crystal; symmetry; theory; DOS at EF [per eV per atom]
Ce2PtIn8; P4/mmm; r2SCAN; 0.45